Calculated properties

1. K2SnI4 [Cmmm]: r²SCAN+SOC electronic band gap at the r2SCAN+SOC level 2.59 eV
2. C12H10Cl2N2O4Pd [P-1]: r²SCAN+SOC electronic band gap at the r2SCAN+SOC level 1.53 eV